Q: What does PBEsol with spin–orbit coupling give for Pd3Te2 [No. 155]?
A: The ρ (I ∥ a) at 300 K is 16 μΩ cm and the resistivity parallel to c at 300 K is 17 μΩ cm.

Task: estimate the r2SCAN result for HfCuSi2 [No. 129].
Answer: ρ (I ∥ a) at 300 K 17 μΩ cm and resistivity parallel to c at 300 K 31 μΩ cm

Task: estimate the PBEsol with spin–orbit coupling result for MgPtZn2 [No. 139].
Answer: ρ (I ∥ a) at 300 K 6.7 μΩ cm and resistivity parallel to c at 300 K 12 μΩ cm

Task: estimate the r2SCAN result for YCoC2 [Amm2].
Answer: ρ (I ∥ a) at 300 K 49 μΩ cm, ρb(300 K) 75 μΩ cm and resistivity parallel to c at 300 K 57 μΩ cm

Q: What does r2SCAN give for YAgSb2 [No. 129]?
A: The ρ (I ∥ a) at 300 K is 18 μΩ cm and the resistivity parallel to c at 300 K is 100 μΩ cm.

Q: What does r2SCAN give for Y3Ir2AuIn3 [P-62m]?
A: The ρ (I ∥ a) at 300 K is 70 μΩ cm and the resistivity parallel to c at 300 K is 24 μΩ cm.

Task: estimate the r2SCAN result for MgNiGe [No. 62].
Answer: ρ (I ∥ a) at 300 K 32 μΩ cm, ρb(300 K) 13 μΩ cm and resistivity parallel to c at 300 K 17 μΩ cm

Task: estimate the PBEsol with spin–orbit coupling result for Hf4AlAs [No. 97].
Answer: ρ (I ∥ a) at 300 K 39 μΩ cm and resistivity parallel to c at 300 K 25 μΩ cm

Q: What does PBEsol give for Fe5Ni4 [No. 139]?
A: The ρ (I ∥ a) at 300 K is 3.1 μΩ cm and the resistivity parallel to c at 300 K is 3.0 μΩ cm.

Task: estimate the r2SCAN result for LaAuAl3 [No. 107].
Answer: ρ (I ∥ a) at 300 K 14 μΩ cm and resistivity parallel to c at 300 K 16 μΩ cm

Q: What does r2SCAN give for Zr2Cd [I4/mmm]?
A: The ρ (I ∥ a) at 300 K is 37 μΩ cm and the resistivity parallel to c at 300 K is 43 μΩ cm.

Q: What does r2SCAN give for D024 TiPd3?
A: The ρ (I ∥ a) at 300 K is 37 μΩ cm and the resistivity parallel to c at 300 K is 33 μΩ cm.